Calculated properties

## Ba3AlO3NH2 [Pnma]
r2SCAN+rVV10 results
cell volume V (Z = 4): 645.2 Å³

## Sc₂HfAg [P4/mmm]
optB88-vdW results
volume of the unit cell (Z = 1): 84.85 Å³

## scheelite-type europium(II) molybdate
r2SCAN+U+rVV10 results
unit-cell volume (Z = 4): 322.8 Å³
volume per atom: 13.45 Å³

## Cs₂NaNbOCl₅ [I4mm]
DFT (PBEsol) results
volume of the unit cell: 523.5 Å³
number of formula units Z: 2

## Ga₆AlN₃As₄ [R3m]
PET-OMat-S (machine-learned potential) results
volume of the unit cell (hexagonal axes): 766.5 Å³
number of formula units Z: 3

## ZrNbW₄ [F-43m]
DFT (r2SCAN) results
conventional cell volume: 430.8 Å³
number of formula units Z: 4

## AcIrGaSn₂ [Cmcm]
DFT (r2SCAN) results
unit cell volume: 480.8 Å³
number of formula units Z: 4

## ZnZr₂Sn [I4/mmm]
hybrid DFT (HSE06) results
unit cell volume (8 atoms): 161.6 Å³
volume per atom: 20.19 Å³

## ZnBeTe₂ [Pmn2₁]
r2SCAN+rVV10 results
volume of the unit cell: 201.0 Å³
number of formula units Z: 2

## BaScSe₂ [R-3m]
DFT (PBEsol) results
volume of the unit cell (hexagonal axes): 308.2 Å³
number of formula units Z: 3

## Y₃Sc [Cmcm]
DFT (r2SCAN) results
unit cell volume (16 atoms): 503.5 Å³
volume per atom: 31.47 Å³

## ZrSi2-type hafnium disilicide
DFT (r2SCAN) results
conventional cell volume (12 atoms): 194.8 Å³